| Compound | Case | Functional | Remark | Result |
|---|---|---|---|---|
| amorphous Al2O3 | V on Al's site, mean over sites | HSE06 | this method failed its lab check; a learned potential made the glass | effective correlation energy U for charge state +1 1.50 eV; effective correlation energy U for charge state 0 2.28 eV |
| a-Zr<sub>0.3333</sub>O<sub>0.6667</sub> | substitutional thallium impurity at the zirconium site, mean of the individual site values | HSE06 | this method failed its lab check; a learned potential made the glass | effective correlation energy U for charge state -2 -1.00 eV |